DFT results

r2SCAN meta-GGA predicts that Tl₂Cu₂CrSe₄ (thallium copper chromium selenide) (#12) has an average Bader charge of Tl of 0.57 e, an average Bader charge of Cu of 0.40 e, an average Bader charge of Cr of 1.26 e and an average Bader charge of Se of -0.80 e.

r2SCAN meta-GGA gives Ca3Ni7Cu2 (R-3m) an intraband plasma frequency of 2.85 eV, a r.m.s. Fermi speed of 2.51 ×10⁵ m/s, a bulk resistivity × electron mean free path of 17.1 ×10⁻¹⁶ Ω m², a lowest free-carrier plasma energy of 2.51 eV, an ωp,max of 3.01 eV and a resistivity scaling figure of merit ρλ for the best axis of 15.2 ×10⁻¹⁶ Ω m².